- Sc3Ru2RhSn3 in P-62m: r²SCAN absorption cross section per unit volume of a small sphere in water from 400 to 700 nm 11 μm²/μm³, absorption cross section per unit volume of a small sphere in water from 700 to 1350 nm 7.0 μm²/μm³
- Ca2Rh3PtAs4 in P-4m2: r²SCAN saturation magnetization 0.038 T, spin polarization at the Fermi level -7 %